First-principles data

When an Al vacancy defect (VAl) in AlZnLa3S7 in P63, #173 is calculated with r2SCAN with HSE06 band edges (remark: further charges may be stable), the charge-state transition level (3+/2+) referenced to the VBM is 0.96 eV, the charge-state transition level (3+/2+) under the CBM is 2.35 eV, the charge-state transition level (2+/+) referenced to the VBM is 0.97 eV, the charge-state transition level (2+/+) under the CBM is 2.34 eV, the charge-state transition level (+/-) referenced to the VBM is 1.31 eV and the charge-state transition level (+/-) under the CBM is 2.00 eV. When Mn2YB6 in Immm, #71 is calculated with LAK, the DOS within ~0.2 eV of E$_F$ is 0.289 states/eV per atom, the DOS spin polarization near E$_F$ is -9.16 % and the maximum spin magnetic moment on a single atom is 2.269 μ_B. We ran DFT (r2SCAN) on tetragonal HfIr$_3$Al$_2$ in P4/mmm, no. 123 and found that its formation enthalpy is -1.0 eV/atom. We ran DFT (r2SCAN) on tetragonal Pd$_2$AgGa$_2$ in P4/mbm, no. 127 and found that its imaginary part of the interband dielectric function at 3 eV is 12 and its imaginary part of the interband dielectric function at 5 eV is 6.1. When cubic Ti$_6$Ga$_2$O in Fm$\bar{3}$m, no. 225 is calculated with DFT (r2SCAN), the bulk elastic modulus is 146 GPa. When the point defect V$_{\mathrm{Mg}}^{0}$ (next to 10 Mg and 2 Zn) in hexagonal Mg$_{14}$ZnGa in P$\bar{6}$m2, no. 187 (48-atom cell) is calculated with hybrid DFT (HSE06) (remark: doubtful), the DOS within ~0.4 eV of E$_F$ is 0.309 states/eV per atom. When a (010) slab of monoclinic Ti$_2$IrSi$_2$ in C2/m, no. 12 (5.8 Å film) is calculated with r2SCAN+SOC (remark: doubtful: it includes the strain energy of another functional's geometry), the surface energy γ is 2.4 J m⁻². We ran DFT (r2SCAN) on KBa2IrO4 in I4/mmm and found that its VB1–VB2 splitting in the spin channel of the VBM is 0.30 eV. We ran DFT (r2SCAN) on monoclinic RbBa$_2$(N$_3$)$_5$ in P2/c, no. 13 and found that its average electron effective mass is 1.80 mₑ. When triclinic Pd(O$_2$)Cl$_2$ in P$\bar{1}$, no. 2 is calculated with r2SCAN+rVV10, the net magnetization is 0.0 μB per atom. We ran r2SCAN+U on hexagonal copper(I) chromite in P6$_3$/mmc, no. 194 (at 300 K) and found that its frequency ω at which the normalized cumulative κ$_L$ reaches 50% is 79 cm^-1 and its frequency ω at which the normalized cumulative κ$_L$ reaches 90% is 238 cm^-1. We ran hybrid DFT (HSE06) on monoclinic Zn$_2$GaAl$_2$ in P2/m, no. 10 and found that its calculated bandgap energy is 0.0 eV. We ran r2SCAN+rVV10 on melt-quenched amorphous Ge–Te–S (36 at.% Ge, 14 at.% Te and 50 at.% S) (remark: a learned potential made the glass; this method failed its lab check; its conductivities tend to be low) and found that its Allen–Feldman thermal conductivity κ$_{AF}$ at room temperature is 0.180 W/(m·K) and its thermal diffusivity (300 K) is 0.135 mm²/s. We ran hybrid DFT (HSE06) on Cs4YF7 in C2/m and found that its calculated bandgap energy is 6.9 eV. We ran r2SCAN+D4 on the point defect Au$_{\mathrm{In}}^{0}$ in tetragonal SrAu$_4$ZnIn in I$\bar{4}$m2, no. 119 (28-atom cell) and found that its DOS within ~0.4 eV of E$_F$ is 0.310 states/eV per atom. When triclinic RbAgAuBr$_6$ in P1, no. 1 is calculated with r2SCAN+rVV10, the formation enthalpy is -0.6 eV/atom. When rhombohedral NaSr$_3$TaO$_6$ in R$\bar{3}$c, no. 167 (at 600 K) is calculated with DFT (r2SCAN), the 3rd-order/2nd-order force ratio in percent for thermal displacements with classical statistics is 23, the 4ph percentage of the scattering rate of heat-carrying modes is 13 and the tunnelling contribution as a percentage of thermal conductivity is 24. When orthorhombic YZn$_{10}$Al$_2$ in Fmmm, no. 69 is calculated with linear response in r2SCAN, the EPC constant λ is 0.40. We ran DFT (r2SCAN) on YHgPb2 in P4/mmm and found that its average QTAIM atomic volume of Y is 17.7 Å3, its average QTAIM atomic volume of Hg is 28.4 Å3 and its average QTAIM atomic volume of Pb is 30.2 Å3. We ran DFT (r2SCAN) on UGeH in Cmcm and found that its shortest U–H bond length is 2.33 Å and its Ge–Ge nearest-neighbor distance is 2.52 Å. We ran DFT (r2SCAN) on monoclinic MgAg$_6$Au$_5$ in C2/m, no. 12 and found that its EFG V$_{zz}$ (Mg) is 0.78 ×10²¹ V/m², its EFG asymmetry parameter η at the Mg site is 0.23, its size of the Mg NMR quadrupolar coupling C$_Q$ is 3.75 MHz and its Mg NQR frequency ν$_{NQR}$ (highest line) is 1.11 MHz. When tetragonal Cs$_2$HgGeTe$_4$ in I$\bar{4}$2m, no. 121 is calculated with hybrid DFT (HSE06), the calculated smallest direct gap is 1.60 eV and the calculated band-gap energy (incl. SOC) is 0.91 eV. We ran DFT (r2SCAN) on SrZrN2 in R-3m and found that its a-axis lattice thermal conductivity at room temperature (r2SCAN, phonon BTE) is 4.96 W/(m·K), its κ$_L$ along b at room temperature (r2SCAN, phonon BTE) is 4.96 W/(m·K), its c-axis lattice thermal conductivity at room temperature from the Boltzmann transport equation with r2SCAN is 3.72 W/(m·K), its κ-weighted median phonon MFP (r2SCAN, BTE, 300 K) is 5.1 nm, its directionally averaged lattice thermal conductivity κ$_l$ at room temperature for a monoisotopic composition (Peierls–Boltzmann equation, r2SCAN) is 4.56 W/(m·K) and its proportion of heat-carrying phonon scattering due to four-phonon interactions in an r2SCAN BTE calculation at room temperature is 24.0 %. We ran r2SCAN+rVV10 on Pd$_{13}$Te$_3$(110) [Fd$\bar{3}$m] on top of AlSb(110) [F$\bar{4}$3m] (remark: this method failed a lab check: work of separation) and found that its separation work is 2.19 J m⁻². We ran r2SCAN+rVV10 on rhombohedral BaHfSb$_2$ in R$\bar{3}$m, no. 166 and found that its stiffness matrix element C$_{11}$ is 91.5 GPa, its stiffness matrix element C$_{12}$ is 27.3 GPa, its stiffness matrix element C$_{13}$ is 43.1 GPa, its stiffness matrix element C$_{33}$ is 96.0 GPa, its stiffness matrix element C$_{44}$ is 46.9 GPa and its stiffness matrix element C$_{14}$ is 21.9 GPa. When tetragonal Ti$_4$WMn$_5$ in P4/mmm, no. 123 is calculated with DFT (r2SCAN) (remark: doubtful), the bulk elastic modulus is 155 GPa. We ran hybrid DFT (HSE06) on TlV3O8 in P21/m and found that its calculated bandgap energy is 2.9 eV. When tetragonal BaRh$_2$Sn$_2$ in I4/mmm, no. 139 is calculated with PBEsol + spin-orbit coupling, the median phonon energy weighted by contribution to the resistivity at 77 K is 7.3 meV. We ran WC on cubic CrTl in Fd$\bar{3}$m, no. 227 and found that its volume per atom is 20 Å³ per atom. We ran DFT (r2SCAN) on orthorhombic BaRh$_2$Zn$_5$ in Immm, no. 71 and found that its real part ε$_1$ of the complex permittivity for 633 nm light is -9.7 and its imaginary part of the dielectric constant at a wavelength of 633 nm is 14. We ran hybrid DFT (HSE06) on a (001) slab of orthorhombic BaAu$_2$SnS$_4$ in C222$_1$, no. 20 (terminated by a half layer of Ba, with S beneath, from the bulk band edges) and found that its surface electron affinity χ is 2.7 eV. We ran DFT (r2SCAN) on the W$_{\mathrm{In}}$–H$_{\mathrm{i}}$ complex in c-indium sesquioxide and found that its charge-state transition level (4+/3+) referenced to the VBM is 1.74 eV.